Calculated properties

A neutral Mg vacancy (site 2 of 2) in Mg2Sc3GaO8 (space group Cm) (28-atom cell) was studied in DFT-PBEsol, where its net magnetic moment of the simulation cell (spin only) equals 2 μB and its maximum atom-resolved spin moment equals 0.454 μB. K2Ca4USi4O16 (space group P-1) was studied in DFT (r2SCAN), where its C45 equals 7.7 GPa, its C46 equals -1.7 GPa and its C56 equals -3.1 GPa. Hf3NbZn8 (space group R3m, rhombohedral) was studied in DFT (r2SCAN), where its product of resistivity and electron mean free path along the least favourable axis equals 34.8 ×10⁻¹⁶ Ω m². Within r2SCAN+U, Y5V2O12 (space group C2/m, monoclinic) is found to have an EFG Vzz (V) of -3.14 ×10²¹ V/m², a V quadrupolar asymmetry parameter ηQ of 0.21, a magnitude of e²qQ/h at the V site of 3.95 MHz and a maximum vanadium nuclear quadrupole resonance (NQR) frequency of 0.842 MHz. Hole transport in Mg2GaPN4 (space group Pmn2_1, orthorhombic) was studied in HSE06 with spin–orbit coupling, where its Seebeck coefficient at 900 K and a carrier concentration of 1e+18 cm⁻³ equals 768 μV K⁻¹, its Seebeck coefficient at 900 K and a carrier concentration of 1e+19 cm⁻³ equals 570 μV K⁻¹, its Seebeck coefficient at 900 K and a carrier concentration of 1e+20 cm⁻³ equals 371 μV K⁻¹ and its Seebeck coefficient at 900 K and a carrier concentration of 1e+21 cm⁻³ equals 175 μV K⁻¹. In4Fe3RuGa4 (space group Imm2, orthorhombic) was studied in DFT (r2SCAN) (remark: doubtful: it includes the strain energy of another functional's geometry), where its formation energy from the elements equals 0.2 eV/atom. A neutral Zn vacancy in CaMgZn2Al2 (space group P-3m1) (36-atom cell) was studied in hybrid DFT (HSE06), where its mean density of states in a window of roughly ±0.4 eV centred on EF equals 0.326 states/eV per atom. MnPd14Cu (space group P4/mmm, tetragonal) was studied in r2SCAN with spin–orbit coupling, where its orbital contribution to the Cu magnetic moment with spins oriented along the c axis equals 0.002 μB and its orbital magnetic moment of copper with spins along the a axis equals 0.005 μB. BaS3 (space group P21212) was studied in DFT (r2SCAN), where its refractive index for light polarized along the a axis equals 2.028, its n (E ∥ b) equals 2.512 and its index of refraction for c-polarized light equals 2.519. Within r2SCAN+U, Cd3NpO6 (space group R-3, rhombohedral) is found to have a Np-projected spin moment magnitude from a calculation with spin-orbit coupling of 1.00 μB. KLi2CuF8 (space group P-1, triclinic) was studied in hybrid DFT (HSE06), where its calculated bandgap energy equals 1.8 eV. Hf6ON2 (space group P-31m, trigonal) was studied in DFT (r2SCAN), where its density equals 13.46 g cm⁻³, its energy relative to competing phases equals 44 meV per atom, its cohesive energy per atom equals 7.14 eV/atom and its electronic density of states at the Fermi level N(EF) equals 0.65 per eV per atom. Ta3AsSe3 (space group P6_3/m, hexagonal) was studied in DFT (r2SCAN), where its B0 equals 93 GPa. the hexagonal MoS2(0001)/hexagonal ZnO(0001)A interface was studied in r2SCAN+rVV10 with HSE06 band edges, where its band offset VBM(MoS2) − VBM(ZnO) equals 0.03 eV and its band offset CBM(MoS2) − CBM(ZnO) equals -1.05 eV. N incorporated on the O sublattice (NO) in NaRhZrO4 (space group Imma, orthorhombic) (Wyck. 8h, x/a = 0, y/b = 0.05, z/c = 0.25, allowed chemical potentials that minimize the defect's E_f) was studied in r2SCAN with HSE06 band edges, where its midgap formation energy equals 2.65 eV. Y2Rh3PtSi4 (space group P-4m2, tetragonal) was studied in DFT (r2SCAN), where its Rh–Si nearest-neighbor distance equals 2.35 Å, its Pt–Si nearest-neighbor distance equals 2.45 Å and its Y–Rh nearest-neighbor distance equals 3.10 Å. Sc5TiAs6 (space group C2/m, monoclinic) was studied in DFT-PBEsol, where its Debye temperature ΘD from the average sound velocity equals 418.9 K. Within hybrid DFT (HSE06), MoZn (space group I4/mmm, tetragonal) (biaxially strained by +1% in the (100) plane) is found to have a volume per atom of 15 Å3/atom. Within r2SCAN+rVV10, a self-trapped hole in Ga2AlSb3 (space group I-4m2) (remark: no self-trapped carrier was found) is found to have a self-trapping energy of 0.00 eV. Ba2ZnAs2 (space group Ibam, orthorhombic) was studied in r2SCAN with spin–orbit coupling (remark: The undoped crystal's own electrons and holes change the coefficient by 10 μV/K or more up to 10¹⁹ per cm³ at 900 K, and the second set's often at heavier doping and lower temperature too. Those values hang on the gap, and on giving electrons and holes the same relaxation time. r2SCAN usually makes a gap too narrow. HSE06 gives these bands a gap of 1.11 eV), where its intrinsic Seebeck coefficient along the a axis at 600 K equals 20 μV K⁻¹, its intrinsic Seebeck coefficient along the a axis at 900 K equals -22 μV K⁻¹, its undoped thermopower at 600 K with ∇T along b equals -515 μV K⁻¹, its undoped thermopower at 900 K with ∇T along b equals -435 μV K⁻¹, its undoped c-axis Seebeck coefficient at 600 K equals 201 μV K⁻¹ and its undoped c-axis Seebeck coefficient at 900 K equals 222 μV K⁻¹. Tl2WBr6 (space group I4/m, tetragonal) was studied in hybrid DFT (HSE06), where its largest sphere-integrated W moment magnitude equals 1.32 μB. BaAg2As2 (space group I4/mmm) (at 4 GPa) was studied in DFT-PBEsol, where its mean density of states in a window of roughly ±0.2 eV centred on EF equals 0.401 states/eV per atom. BiScGaO4 (01-12) (space group R-3m, rhombohedral) was studied in DFT (r2SCAN), where its work function equals 3.5 eV. YScSn (space group P4/nmm, tetragonal) was studied in DFT (r2SCAN), where its perceptual lightness L* equals 76, its CIE a* equals 0.00, its CIE 1976 b* coordinate equals 2 and its C* equals 2.